Calculated properties

Sr2Ag3RuO6 [C2/m] was studied in r²SCAN, where its largest spin moment within a sphere equals 1.59 μB.